Formula; Method; Remark; Result
ZnIn₂Te₄(100)/SiSe₂(010) interface; r2SCAN+rVV10; -; "W_sep 0.15 J/m2; shortest distance across the interface 3.69 Å; interface dipole -0.13 eV"
AlGaAs₂(001) [zincblende (100)]/Sr₂Si(001) interface; r2SCAN+rVV10; -; "W_sep 1.56 J/m2; shortest distance across the interface 2.26 Å; interface dipole 1.88 eV"
NaI(110)/GdAlO₃(100) interface; r2SCAN+rVV10; -; "W_sep 0.59 J/m2; shortest distance across the interface 2.25 Å; interface dipole -0.15 eV"
MoP₂(010)/ZrGeO₄(001) interface; r2SCAN+rVV10; this method failed a lab check: work of separation; W_sep 0.34 J/m2
Mg₂NF(100)/MnPS₃(001) interface; r2SCAN+rVV10; -; "W_sep 0.29 J/m2; shortest distance across the interface 3.06 Å; interface dipole -0.08 eV"
RuB₂(110)/Pr(0001) interface; r2SCAN+rVV10; -; "W_sep 3.44 J/m2; shortest distance across the interface 2.65 Å; contact potential difference (CPD) 2.04 eV"
CaF₂(110)/MgSe₂(110) interface; r2SCAN+rVV10; -; "W_sep 0.728 J/m2; shortest distance across the interface 1.90 Å; interface dipole -2.67 eV"
Nb(110)/Zr-terminated CaZrO₃(010) interface; r2SCAN+rVV10; this method failed a lab check: a work of adhesion's change between two substrates; "W_sep 2.01 J/m2; work of adhesion Wad (at most 2γ_metal) 2.01 J/m2; contact angle θ 101 degrees"
Nb₃Te₄(101̄0)/Bi₂Te₃(0001) interface; r2SCAN+rVV10; this method failed a lab check: work of separation; W_sep 0.66 J/m2
ZrS₂(0001)/CdCN₂(112̄0) interface; r2SCAN+rVV10; -; "W_sep 0.371 J/m2; shortest distance across the interface 2.76 Å; interface dipole 0.545 eV"
Pd(111)/TeO₃(0001) interface; r2SCAN+rVV10; this method failed a lab check: work of separation; W_sep 2.73 J/m2
P63/mmc Ti(0001) on C2/c CaGa4O7(110), fit 2; r2SCAN+rVV10; this method failed a lab check: work of separation; W_sep 3.14 J/m2
P42/mnm MoO2(101) on P41212 TeO2(100); r2SCAN+rVV10; this method failed a lab check: work of separation; W_sep 1.25 J/m2
Cr(110)/Hf-terminated SrHfO₃(101) interface; r2SCAN+rVV10; this method failed a lab check: a work of adhesion's change between two substrates; "W_sep 2.03 J/m2; work of adhesion Wad (at most 2γ_metal) 2.03 J/m2; contact angle θ 111 degrees"
WC(112̄0)/FeNi₃(111) interface; r2SCAN+rVV10; -; "W_sep 4.45 J/m2; shortest distance across the interface 1.95 Å; contact potential difference (CPD) -0.420 eV"
K₂SO₄(100)/WSe₂(0001) interface; r2SCAN+rVV10; -; "W_sep 0.189 J/m2; shortest distance across the interface 3.31 Å; interface dipole -0.205 eV"